Computed values

| Compound | Symmetry | System | Method | Remark | Antisite pair formation energy (nearby sites) [eV] |
|---|---|---|---|---|---|
| rhodonite (MnSiO<sub>3</sub>) | - | interchange of one Mn atom and one Si atom, charge: 0 | r²SCAN+U | ends as another defect, in which an exchanged atom lies far from the site that it was given | 1.22 |
| orthorhombic Sb<sub>4</sub>Se<sub>3</sub>S<sub>3</sub> | Pmc2<sub>1</sub>, orthorhombic | interchange of one S atom and one Se atom, charge: 0 | r²SCAN+rVV10 | - | -0.01 |